Calculated properties

Au3Zn on InGaAs2(001)
functional: r2SCAN
interfacial energy γ: 0.60 J m-2

CaAu5 on Si(110)
functional: r2SCAN
interfacial energy γ: 0.35 J m-2

ScRe₂ on top of AlN(000-1)
functional: r2SCAN
interfacial energy γ: 1.77 J m-2

IrSi on top of 6H-SiC(0001)
functional: r2SCAN
interfacial energy γ: 1.55 J m-2

HfCo2 on AlGaN2(10-10)
functional: r2SCAN
interfacial energy γ: 0.81 J m-2

TaNi₂Ga on top of AlN(000-1)
functional: r2SCAN
interfacial energy γ: 2.23 J m-2

Nb on top of AlGaAs₂(110)
functional: r2SCAN
interfacial energy γ: 0.39 J m-2

InBi on top of β-Ga₂O₃(-201)
functional: r2SCAN
interfacial energy γ: 0.89 J m-2

PtSn₄ on top of 4H-SiC(000-1)
functional: r2SCAN
interfacial energy γ: 1.62 J m-2

VSn2 on AlN(0001)
functional: r2SCAN
interfacial energy γ: 1.82 J m-2

YPt₃ on top of ZnO(0001)
functional: r2SCAN
interfacial energy γ: -0.54 J m-2

AgZn on top of InGaP₂(001)
functional: r2SCAN
interfacial energy γ: 0.52 J m-2